First-principles data

Q: What does DFT-r2SCAN give for orthorhombic BaZnC2N4 [Pbca, orthorhombic] (for T = 300 K)?
A: The wavenumber below which modes carry 90% of the heat in a polycrystal with 100 nm grains is 89 cm-1.

Task: estimate the r2SCAN+rVV10 result for C7H7LiO4 [P21/c].
Answer: shortest H–O bond length 0.98 Å, shortest H–C bond length 1.08 Å, shortest C–O bond length 1.26 Å, C–C nearest-neighbor distance 1.38 Å and shortest Li–O bond length 1.88 Å

Q: What does r2SCAN+SOC give for free holes in orthorhombic Cs3OCl [Pnma, orthorhombic] (remark: The holes are so heavy that they may hop rather than move in bands, which the calculation assumes)?
A: The thermoelectric power at 300 K and a carrier density of 1e+18 cm⁻³ is 788 uV/K, the thermoelectric power at 300 K and a carrier density of 1e+19 cm⁻³ is 590 uV/K, the thermoelectric power at 300 K and a carrier density of 1e+20 cm⁻³ is 391 uV/K and the thermoelectric power at 300 K and a carrier density of 1e+21 cm⁻³ is 188 uV/K.

Task: estimate the DFT-r2SCAN result for monoclinic Ga3AuCa3 [C2/m, monoclinic].
Answer: Bader partial charge averaged over Ca sites 1.37 e, Bader partial charge averaged over Au sites -1.41 e and Bader partial charge averaged over Ga sites -0.89 e

Q: What does r2SCAN+U give for Mg14ZnMnO16 [P4/mmm]?
A: The Bader partial charge averaged over Mg sites is 1.74 e, the Bader partial charge averaged over Zn sites is 1.30 e, the Bader partial charge averaged over Mn sites is 1.46 e and the Bader partial charge averaged over O sites is -1.70 e.

Task: estimate the r2SCAN+rVV10 result for monoclinic EuK2SiSe5 [P2_1/c, monoclinic].
Answer: conduction-band effective mass 1.80 mₑ

Q: What does SevenNet-0 (machine-learned potential) give for monoclinic TiCaBaSe4 [P2_1/m, monoclinic]?
A: The volume is 30 Å³ per atom.

Task: estimate the PBEsol+DMFT at 600 K with a fixed double counting result for cubic Ni15Co8B6 [Fm-3m, cubic] (double counting: fixed, bands: pbesol, kelvin: 600).
Answer: smaller of the magnetic-ion shares of the valence and conduction band edge states in DMFT, taken as 0 when no gap exists or a wide band sets it 0.00 %

Q: What does DFT-r2SCAN give for monoclinic Ga4Au2Pd [C2/m, monoclinic]?
A: The elastic stiffness C46 is 10.2 GPa.

Q: What does DFT-HSE06 give for triclinic C19H24N4O3 [P1, triclinic]?
A: The calculated bandgap energy is 4.0 eV.

Task: estimate the DFT-r2SCAN result for the (11-20) surface plane of rhombohedral Ag6SbF12 [R-3, rhombohedral] (top layer AgF, then AgF and 2 F).
Answer: tensile surface stress τ averaged over in-plane directions 0.1 N/m

Task: estimate the r2SCAN+U+rVV10 result for NiF3 [C2/m].
Answer: Bader partial charge averaged over Ni sites 1.73 e and Bader partial charge averaged over F sites -0.58 e

Task: estimate the r2SCAN+rVV10 result for triclinic PaCoTe2 [P1, triclinic].
Answer: E_hull 101 meV atom⁻¹, cohesive energy (E_coh) 4.90 eV/atom, mass per unit volume 8.66 g/cm3 and formation energy per atom including spin-orbit coupling -0.671 eV/atom

Q: What does r2SCAN+rVV10 give for C15H10N4O2 [P-1]?
A: The conduction-band effective mass is 4.30 mₑ.

Q: What does r2SCAN's bands fitted to HSE06's (with spin-orbit coupling) give for PbSnTe2 [R-3m] (temperature: 600, bands: hse06, doping: 19)?
A: The Eg used (HSE06+SOC, < 0 for band overlap) is 0.06 eV.

Q: What does DFT-HSE06 give for monoclinic NbCs2Cl2F4 [C2/m, monoclinic]?
A: The calculated minimum direct band gap is 2.22 eV.

Task: estimate the DFT-r2SCAN result for TiSi3C4 [Pmm2] (+0.5% biaxial strain in the (001) plane).
Answer: static relative permittivity 14

Q: What does HSE06+SOC give for conduction-band electrons in hexagonal barium oxide chloride [P6_3mc, hexagonal]?
A: The thermoelectric power at 300 K and a carrier density of 1e+18 cm⁻³ is -392 uV/K, the thermoelectric power at 300 K and a carrier density of 1e+19 cm⁻³ is -202 uV/K, the thermoelectric power at 300 K and a carrier density of 1e+20 cm⁻³ is -62 uV/K and the thermoelectric power at 300 K and a carrier density of 1e+21 cm⁻³ is -56 uV/K.

Q: What does DFT-HSE06 give for tetragonal Al3Co4Ta [P4/mmm, tetragonal]?
A: The calculated bandgap energy is 0.0 eV.

Q: What does DFT-HSE06 give for tetragonal vanadium digermanide [I4/mmm, tetragonal]?
A: The volume is 14 Å³ per atom.

Task: estimate the DFT-r2SCAN result for BaGa(PO4)2 [P-3].
Answer: net magnetization 0.1 μB/atom

Task: estimate the MS0 result for tetragonal IrYAs [I4_1md, tetragonal].
Answer: near-Fermi-level density of states (DOS, window half-width ≈ 0.4 eV) 0.519 states/eV per atom

Q: What does DFT-r2SCAN give for rhombohedral GaRh2Sc4 [R-3m, rhombohedral]?
A: The shortest Sc–Rh bond length is 2.73 Å and the shortest Sc–Ga bond length is 2.86 Å.

Task: estimate the DFT-r2SCAN result for tetragonal In2Ni [I4/mcm, tetragonal].
Answer: near-Fermi-level density of states (DOS, window half-width ≈ 0.4 eV) 0.448 states/eV per atom

In experiments on Ga2Te3 (α, cubic, F-43m), the hole mass is 0.23 m_e.
Q: What does r2SCAN+rVV10 give for tetragonal gallium sesquitelluride [I4_1md, tetragonal]?
A: The in-plane (ab) hole effective mass is 0.48 mₑ and the c-axis hole mass mh,c is 1.4 mₑ.

Q: What does DFT-r2SCAN give for cubic NiV6Sb [Pm-3, cubic]?
A: The magnitude of the V spin magnetic moment with spin-orbit coupling is 0.43 μB, the magnitude of the Ni spin magnetic moment with spin-orbit coupling is 0.55 μB and the net spin moment μS from a spin-orbit calculation is 3.93 μB per formula unit.

Q: What does r2SCAN+U give for monoclinic Pu2LiKCl8 [P2/m, monoclinic]?
A: The volume is 30 Å³ per atom.

Task: estimate the r2SCAN+SOC result for Sr3GaSb3 [P21/c].
Answer: spin-splitting energy ΔE (VB) 0.00 meV, spin-splitting coefficient αVB 0.00 eV Å, energy separation of the spin-split conduction bands 0.00 meV and spin-splitting coefficient α for conduction electrons 0.00 eV Å

Q: What does DFT-r2SCAN give for tetragonal RhTi2Ge2 [P4/mbm, tetragonal]?
A: The plasma frequency ωp is 1.91 eV, the r.m.s. Fermi speed is 2.09 ×10⁵ m/s, the ρ0 × λ is 30.9 ×10⁻¹⁶ Ω m², the smallest principal plasma frequency is 1.36 eV, the ωp,max is 2.70 eV and the ρλ product along the best axis is 15.3 ×10⁻¹⁶ Ω m².

Q: What does G0W0@r2SCAN, with spin-orbit coupling where it matters, at 300 K give for orthorhombic Al2ZnGeN4 [Pmn2_1, orthorhombic]?
A: The G0W0 electron density-of-states effective mass is 0.26 mₑ.

Q: What does r2SCAN with HSE06 band edges give for Cu on Nb's site in CuNbO3 [P21/c] (remark: further charges may be stable)?
A: The zero-phonon line (ZPL) for hole capture at q = -3 is 1.26 eV, the dFC (hole capture, initial charge state -3) is 0.22 eV and the emission peak energy for radiative hole capture in charge state -3 is 1.04 eV.

Task: estimate the DFT-r2SCAN result for the (0001) surface of Ti3N [R-3c] (ending in half a plane of N over 3 Ti).
Answer: electron work function 4.6 eV